{"formula": "Ta2Zn4N", "sg": "No. 194", "xc": "r2SCAN meta-GGA", "unit-cell volume (14 atoms) [Å³]": 197.4}
{"formula": "AuCuSb", "sg": "P213", "xc": "PET-MAD-S 1.6 (machine-learned potential)", "unit-cell volume [Å³]": 232.4, "number of formula units Z": 4}
{"formula": "Cd4SSeTe2", "sg": "No. 156", "xc": "r2SCAN meta-GGA", "unit-cell volume (8 atoms) [Å³]": 248.6}
{"formula": "BC2As", "sg": "No. 25", "xc": "revPBE", "unit-cell volume [Å³]": 38.48, "number of atoms in the cell": 4}
{"formula": "rocksalt YS", "xc": "DFT-LDA", "unit-cell volume (8 atoms) [Å³]": 158.9}
{"formula": "TaTi3S8", "sg": "No. 164", "xc": "PBE+D3(BJ)", "unit-cell volume [Å³]": 217.1, "number of formula units Z": 1, "volume per atom [Å³]": 18.09}
{"formula": "NiZr", "sg": "No. 221", "xc": "PET-OMat-S (machine-learned potential)", "unit-cell volume (Z = 1) [Å³]": 32.94}
{"formula": "KLi2As", "sg": "No. 59", "xc": "HSE06 hybrid DFT", "unit-cell volume (8 atoms) [Å³]": 186.0}
{"formula": "In2GaScAl2N6", "sg": "No. 8", "xc": "PET-OMAD-S (machine-learned potential)", "unit-cell volume (Z = 2) [Å³]": 305.9, "volume per atom [Å³]": 12.75}
{"formula": "Sn2Ge2SeS2Te", "sg": "No. 6", "xc": "rVV10", "unit-cell volume [Å³]": 218.9, "number of formula units Z": 1}
{"formula": "ScNb3", "sg": "No. 194", "xc": "r2SCAN meta-GGA", "unit-cell volume (8 atoms) [Å³]": 158.2}
{"formula": "Sr5Ag2Bi5", "sg": "No. 12", "xc": "r2SCAN+rVV10", "unit-cell volume [Å³]": 787.2, "number of formula units Z": 2}
{"formula": "Sn3Cu2Ag", "sg": "R-3c", "xc": "HSE06 hybrid DFT", "unit-cell volume (hexagonal axes, 36 atoms) [Å³]": 735.8, "volume per atom [Å³]": 20.44}
{"formula": "MoAg", "sg": "No. 166", "xc": "PET-OMat-S (machine-learned potential)", "unit-cell volume (hexagonal axes, Z = 3) [Å³]": 99.16, "volume per atom [Å³]": 16.53}
{"formula": "ZrTiO4", "sg": "No. 13", "xc": "SevenNet-0 (machine-learned potential)", "unit-cell volume (12 atoms) [Å³]": 159.9}
{"formula": "CaIrIn2", "sg": "Cmcm", "xc": "r2SCAN meta-GGA", "unit-cell volume (Z = 4) [Å³]": 359.5, "volume per atom [Å³]": 22.47}